Simulation summary

- tetragonal Ge$_3$Nb$_4$Ti in I4/mcm: r2SCAN meta-GGA bulk modulus 183 GPa
- BaCaF4 in Cmc21: r2SCAN meta-GGA bulk modulus 47 GPa
- monoclinic lithium hexafluorotitanate(III): r²SCAN+U bulk modulus 53 GPa
- orthorhombic Pt$_4$RhY in Cmmm: r2SCAN meta-GGA bulk modulus 206 GPa
- triclinic Br$_8$CsH$_2$Os in P$\bar{1}$: r²SCAN+rVV10 bulk modulus 12 GPa
- rhombohedral zinc orthoborate in R$\bar{3}$c: r2SCAN meta-GGA bulk modulus 116 GPa
- tetragonal Al$_5$PtZr in P4/mmm: r2SCAN meta-GGA bulk modulus 123 GPa
- Ce6Mg23Ge in Fm-3m: r2SCAN meta-GGA bulk modulus 39 GPa
- Sc3VO6 in R-3: r²SCAN+U bulk modulus 188 GPa
- rhombohedral HIOTh in R$\bar{3}$m: SevenNet-0+D3(BJ) (machine-learned potential) bulk modulus 49 GPa
- monoclinic Ge$_2$Pd$_8$Se in C2/m: r2SCAN meta-GGA bulk modulus 147 GPa
- hexagonal Ni$_3$Ta$_2$Zn in P6$_3$/mmc: r2SCAN meta-GGA bulk modulus 216 GPa
- monoclinic Ag$_2$Pd$_5$Pt in P2/m: EAM (force field) bulk modulus 166 GPa
- orthorhombic CTa$_2$Zr in Cmmm: HISS (remark: doubtful: the cell is unstable against strain in DFT) bulk modulus 196 GPa
- rhombohedral ordered Ba$_{0.8}$Ca$_{0.2}$S in R$\bar{3}$m: r²SCAN+rVV10 bulk modulus 49 GPa
- Ni3Zn2Ge in Cmmm: r2SCAN meta-GGA bulk modulus 167 GPa